Calculated properties

crystal & symmetry & theory & result \\
\hline
rhombohedral NbIn$_{2}$LiO$_{6}$ & R3, No. 146 & PBEsol & cell volume (hexagonal axes) 362.5 Å³; number of formula units Z 3 \\
Sc3MgHf2 & P4/mmm & r2SCAN & cell volume 140.5 Å³; number of formula units Z 1 \\
orthorhombic MnMgLa$_{2}$Sr$_{2}$O$_{8}$ & Pmm2, No. 25 & r2SCAN & cell volume (Z = 2) 370.4 Å³ \\
Mg2ZnO3 & P3m1 & rigid-ion Morse (force field) & cell volume 143.0 Å³; number of formula units Z 2 \\
Mg4IrPtIn2 & P-6m2 & HSE06 & cell volume (8 atoms) 155.6 Å³; volume per atom 19.44 Å³ \\
rhombohedral Hg$_{6}$CdTe$_{7}$ & R3m, No. 160 & LDA & cell volume (hexagonal axes, 42 atoms) 1408 Å³ \\
rhombohedral Ga$_{4}$P$_{3}$As & R3m, No. 160 & PBEsol & cell volume (hexagonal axes) 496.8 Å³; number of atoms in the cell 24; volume per atom 20.70 Å³ \\
cubic ZnHgAs & F$\bar{4}$3m, No. 216 & AM05 & cell volume 263.2 Å³; number of atoms in the cell 12 \\
rhombohedral Sn$_{3}$NO$_{4}$F$_{3}$ & R3, No. 146 & SevenNet-l3i5 (machine-learned potential) & cell volume (hexagonal axes) 613.4 Å³; number of formula units Z 3; volume per atom 18.59 Å³ \\
trigonal Al$_{2}$BP$_{3}$ & P3m1, No. 156 & PBEsol+D3 & cell volume (Z = 1) 104.4 Å³ \\
rhombohedral B$_{2}$NP & R3m, No. 160 & PET-OMAD-S (machine-learned potential) & cell volume (hexagonal axes, 12 atoms) 104.1 Å³; volume per atom 8.674 Å³ \\
AlB5N3P3 & P-6m2 & rev-vdW-DF2 & cell volume 154.8 Å³; number of atoms in the cell 12 \\
orthorhombic W$_{3}$Lu$_{2}$O$_{12}$ & - & HSE06 & cell volume (68 atoms) 1395 Å³; volume per atom 20.52 Å³ \\
monoclinic SnPdAg$_{2}$ & P2$_{1}$/m, No. 11 & PBEsol & cell volume (Z = 2) 137.6 Å³ \\
monoclinic Mo$_{2}$Zr$_{3}$HfSi$_{4}$ & Cm, No. 8 & PBEsol & cell volume 665.3 Å³; number of formula units Z 4; volume per atom 16.63 Å³ \\
cubic CdPd$_{2}$Y & Fm$\bar{3}$m, No. 225 & PBE & cell volume (16 atoms) 313.0 Å³; volume per atom 19.56 Å³ \\